Crystal, Space group, Method, Remark, Total magnetic moment [μB/formula unit]
rhombohedral BiKTe₂, #166, DFT (r2SCAN), -, 0.00
monoclinic Zn₃Si₂P₄Te, #5, r2SCANh, -, 0.00
tetragonal YbOI, #129, r2SCAN+rVV10, the magnetic order is undecided, 0.97
orthorhombic CrTbGeO₅, #55, r2SCAN+U, 4f moments left out, 0.00